Computed values

r2SCAN+U run on LiCoCrO4 in #74 finished: net magnetisation per formula unit = 0.00 Bohr magnetons
r2SCAN+U run on CrTi2O5 in C2/m finished: magnetic moment per formula unit = 4.0 μB
r2SCAN+rVV10 run on CoTe2 in #61 finished: magnetic moment = 1.00 μB per formula unit
r2SCAN+rVV10 run on LiSrF3 in #62 finished: total spin moment per formula unit = 0.00 μB
DFT (r2SCAN) run on PbBr3 in #148 finished: total spin moment per formula unit = 0.00 μB
BEEF-vdW run on Pt4CoCu3O8 in #166 (remark: doubtful; another spin order may be lower) finished: total spin moment = 1.92 μB per formula unit
DFT (r2SCAN) run on CuGe12Si16Sb3 in #1 finished: total spin moment = 0.00 μB/formula unit
BEEF-vdW run on CrTe5 in #63 (remark: another spin order may be lower) finished: magnetic moment per formula unit = 2.06 μB
r2SCAN+U+rVV10 run on CuGeO3 in #11 finished: net magnetic moment = 0.00 μB/formula unit
DFT (r2SCAN) run on Nb2Fe3Co in #194 finished: total spin moment = 8.88 μB per formula unit
DFT (r2SCAN) run on BaAuGa2Ge in #107 finished: total spin moment = 0.00 μB/formula unit
DFT (r2SCAN) run on Ba2Gd3Bi3TeO13 in C2/m (remark: the magnetic order is undecided) finished: net moment per formula unit = 0.00 μB
DFT (PBEsol) run on YCr6Sn2Ge4 in #191 finished: total spin moment = 0.00 μB/formula unit
hybrid DFT (HSE06) run on TlNbWO6 in #46 finished: total spin moment = 0.00 μB/formula unit
r2SCAN+rVV10 run on Co4InAs3 in #187 finished: magnetic moment = 0.00 μB/formula unit
SOGGA run on Co4PdNi in #156 (remark: another spin order may be lower) finished: net magnetisation per formula unit = 7.56 Bohr magnetons
DFT (r2SCAN) run on BaZn(CO3)2 in #167 finished: total spin moment per formula unit = 0.00 μB
rev-vdW-DF2 run on Ti2Cl3I3 in #38 finished: magnetic moment = 0.27 μB per formula unit
r2SCAN+U run on K2MnGeF6 in #148 finished: net magnetic moment = 0.00 μB per formula unit
DFT (r2SCAN) run on Na2BeSnS4 in #121 finished: total spin moment = 0.00 μB/formula unit
DFT (r2SCAN) run on La2PtGe in #166 finished: net magnetisation per formula unit = 0.00 Bohr magnetons
DFT (r2SCAN) run on Ca2Re3O12 in #15 finished: total spin moment = 1.00 μB/formula unit
HSEsol run on Bi2O3 in P-421c finished: total magnetization = 0.00 μB per formula unit
r2SCAN+rVV10 run on In3SbTe4 in #166 finished: magnetic moment = 0.00 μB per formula unit